DFT results

When GaAlN2 (R3m) is calculated with PET-OMat-S (machine-learned potential), the unit cell volume (hexagonal axes) is 134.3 Å³ and the number of formula units Z is 3.

When AsCu2Fe2Sb (P4mm) is calculated with PET-OMat-S (machine-learned potential), the unit cell volume (6 atoms) is 89.36 Å³.